First-principles data

NaHS (space group P21/m) | HSE06 hybrid DFT | unit cell volume: 103.8 Å³ | number of atoms in the cell: 6
AgLuF4 (space group P4/mmm) | DFT (PBEsol) | volume of the unit cell: 82.04 Å³ | number of atoms in the cell: 6
CdHg2La (space group Fm-3m) | PET-MAD-S 1.6 (machine-learned potential) | cell volume V: 396.2 Å³ | number of formula units Z: 4
Sc3Y4 (space group I4/mmm) | DFT (PBEsol) | unit cell volume: 387.1 Å³ | number of formula units Z: 2